Calculated properties

[DFT-r2SCAN] Hg₃Zn₃STe₅ (space group P3m1, trigonal): volume of the unit cell (Z = 1) = 364.9 Å³